Computed values

Within HSE06, HfZr2 (space group P-6m2) is found to have a formation energy from the elements of 0.04 eV/atom.
Within r²SCAN+rVV10 with HSE06 band edges, a film of monoclinic PrNbO₄(110) on hexagonal CdS(112̄0) (remark: 4f levels left out) is found to have a VBO (film − the substrate) of -0.26 eV and a CBO (film − the substrate) of 2.78 eV.
Ca₂Y₄PtAu₅ (space group I4/mmm) was studied in PET-MAD-S 1.6 (machine-learned potential), where its formation energy from the elements equals -0.96 eV/atom.
Li₈ThO₆ (space group R3̄) was studied in r2SCAN, where its ΔE_hull equals 59 meV per atom, its atomisation energy per atom equals 4.74 eV/atom, its mass per unit volume equals 4.18 g cm⁻³ and its heat of formation with spin-orbit effects included equals -2.367 eV/atom.